DFT results

C15 LaMg2 in Fd-3m, #227
functional: PET-OMat-S (machine-learned potential)
unit cell volume: 677.4 Å³
number of atoms in the cell: 24
volume per atom: 28.22 Å³

YNiCoO4 in Pnma, #62
functional: r2SCAN+U
volume of the unit cell (Z = 4): 281.1 Å³

AlGa3SbAs3 in R3m, #160
functional: GFN1-xTB (tight binding)
unit cell volume (hexagonal axes): 590.9 Å³
number of formula units Z: 3

Ni2Sn in I4/mmm, #139
functional: r2SCAN
unit-cell volume (12 atoms): 170.8 Å³
volume per atom: 14.23 Å³

RbCuF6 in R-3m
functional: HSE06
unit-cell volume (hexagonal axes): 386.8 Å³
number of formula units Z: 3
volume per atom: 16.12 Å³

Pb2HfSnO6 in P4/mmm
functional: SevenNet-0 (machine-learned potential)
unit cell volume (10 atoms): 141.8 Å³

Ba2RhIrN2 in I4/mmm, #139
functional: r2SCAN+rVV10
cell volume V (Z = 2): 253.7 Å³

HoRh2P2 in P-3m1, #164
functional: r2SCAN
unit cell volume: 84.45 Å³
number of atoms in the cell: 5
volume per atom: 16.89 Å³